Simulation summary

Calculations on epsilon-lutetium sesquisulfide with r²SCAN yield a calculated electronic band gap of 2.89 eV. Measurements on it find a band gap of 3.18 eV (corundum).
Calculations on MgZn₇O₈ (space group P3m1) with r²SCAN (remark: signs depend on the cell's orientation) yield a r33 of 3.71 pm/V, a r13 of -1.78 pm/V, a r51 of -1.50 pm/V and a r22 of 0.11 pm/V.
Calculations on ScTaRuIn (space group P4mm) with SCAN yield a DOS within ~0.2 eV of EF of 0.756 states/eV per atom and a mean carrier speed at the Fermi energy of 2.329 10⁵ m/s.
With r²SCAN, we obtain for distrontium stannate (space group P2₁/m) a lowest zone-center optical phonon frequency (negative if imaginary) of -60.78 cm^-1, an ε∞ (isotropic average) of 3.201 and a n∞ (orientational average) of 1.789.
With r²SCAN, we obtain for LaCoN (space group P4₂/mmc) a Weiss constant θ of 715 K.
Calculations on LaPtAu (space group C2/m) with r²SCAN yield a volume-normalised absorption cross-section of a small spherical particle in water over 400–700 nm of 14 μm²/μm³ and a volume-normalised absorption cross-section of a small spherical particle in water over 700–1350 nm of 7.6 μm²/μm³.
Calculations on HfTiC (space group Pmmn) with r²SCAN yield a bulk modulus B of 150 GPa.
Calculations on the (411) surface of NbRh4Pt4 (space group I4/mmm) with r²SCAN yield a work function φ of 4.97 eV.
With r2SCAN+U+rVV10, we obtain for CsKTi₂Br₈ (space group P1̄) an electron band mass of 28.00 m_0.
With r2SCAN+D3(BJ), we obtain for lithium aluminum iodide (space group I4̄) a calculated electronic band gap of 4.06 eV.
Calculations on PbMg₂SeTe₂ (space group Cm) with MACE-MPA-0 (machine-learned potential) yield a lowest zone-center optical phonon frequency (negative if imaginary) of 24.80 cm^-1.
With r2SCAN and r2SCAN+rVV10, we obtain for InSnAsSe (space group P3m1) a frequency of the highest polar LO mode of 232 cm^-1.
Calculations on PtAl₄Ge (space group P4/mmm) with PET-OMat-S (machine-learned potential) yield a lowest zone-center optical phonon frequency (negative if imaginary) of 92.84 cm^-1.
Calculations on AgLiIn2Se4 (space group I-4) with PBEsol+D3 yield a calculated Eg^dir of 0.773 eV.
Calculations on ScRh2In (space group P4/mmm) with r²SCAN yield a free-carrier plasma frequency of 2.57 eV, a vF,rms of 6.12 ×10⁵ m/s, a figure of merit ρ0λ of 47.3 ×10⁻¹⁶ Ω m², a lowest plasma frequency ωp of 2.35 eV, a Drude plasma energy (maximum over directions) of 2.96 eV and a product of resistivity and electron mean free path along the most favourable axis of 34.7 ×10⁻¹⁶ Ω m².
With r²SCAN, we obtain for BaPd3Ga (space group Cm) a number of electrons in occupied 5p states per Ba atom of 5.9, a barycentre of the filled part of the Ba 5p band referenced to the Fermi energy of -13.52 eV, a number of electrons in occupied 4d states per Pd atom of 9.4, a barycentre of the filled part of the Pd 4d band referenced to the Fermi energy of -2.86 eV, a number of electrons in occupied 4s states per Ga atom of 1.2 and a barycentre of the filled part of the Ga 4s band referenced to the Fermi energy of -6.84 eV.